DFT-PBE gives BaSrAuSb (space group F-43m) a volume of 33 Å³/atom.

DFT (r2SCAN) gives Eu2ON (space group P4/mmm, no. 123) a formation energy of -2.1 eV/atom.

DFT (r2SCAN) gives α-mercury sulfide a calculated least direct gap of 1.96 eV. As measured, it has a band gap of 2.0 eV (α (cinnabar, hexagonal)).

r2SCAN+rVV10 gives In2S3 (indium(III) sulfide) (space group R-3c, no. 167) a lowest optical vibration of 65 cm⁻¹ and a highest vibration at Γ, with the longitudinal shift of 348 cm⁻¹.

r2SCAN+rVV10 gives UMnSbN (space group P4/nmm, no. 129) a density of 9.30 g/cm³, an energy above competing phases of 20 meV/atom, a cohesive energy of 5.25 eV/atom and a states at Fermi level of 0.40 per eV per atom.

DFT-PBE predicts that LiGaO2 (lithium gallate) (space group Pna2_1, no. 33) has a formation energy of -2.0 eV/atom.

DFT (r2SCAN) gives Cs2NaLaBr6 (space group I4/m) an electronic permittivity of 2.93.

DFT (r2SCAN) predicts that ZrZnAl2 (space group P4_2/mmc, no. 131) has a formation energy of -0.5 eV/atom.

rev-vdW-DF2 gives As2Se3 (arsenic selenide) (space group C2, no. 5) a density of 4.98 g/cm³ and an energy above competing phases of 32 meV/atom. Experiment gives As2Se3 (amorphous) a density of 4.61 g/cm³ (298 K).

r2SCAN+rVV10 predicts that PtPb2 (space group Fm-3m) has a formation energy of -0.2 eV/atom.

DFT (r2SCAN) predicts that Ta4FeP (space group P4/nbm, no. 125) has a density of 14.41 g/cm³, a cohesive energy of 7.17 eV/atom and a states at Fermi level of 0.462 per eV per atom. Experimentally, Ta4FeP (Nb4CoSi type, P4/mcc) has a density of 14.45 g/cm³ (X-ray density, X-ray diffraction).

DFT (r2SCAN) predicts that Sn2P2O7 (space group I41md) has a magnetic moment of 0.0 μB/atom.